DFT results

| crystal | space group | method | result |
|---|---|---|---|
| rhombohedral Al5InN6 | #146 | DFT (PBEsol) | lowest zone-center optical phonon frequency (negative if imaginary) 154.0 cm-1; mean linear expansion coefficient α at room temperature 3.184 10⁻⁶/K; thermodynamic Grüneisen parameter γth at room temperature 0.754; Cp (300 K) 193.9 J/(mol K); entropy at 298.15 K 148.2 J/(mol K) |
| orthorhombic CoTiB | #62 | r2SCAN meta-GGA | E above hull 77 meV/atom; cohesive energy Ec 5.82 eV atom⁻¹; density of states at the Fermi energy 0.54 per eV per atom; band value of the electronic specific heat coefficient 3.81 mJ/(mol K²); density 6.37 g/cm³ |